{"formula": "Au3 Bi2 Cs1 Na2", "sg": "#166", "xc": "PBEsol", "remark": "doubtful: it relaxed to a cell whose proportions differ from the given one's by over 8%", "cell volume (hexagonal axes) [Å³]": 682.9, "number of atoms in the cell": 24, "volume per atom [Å³]": 28.45}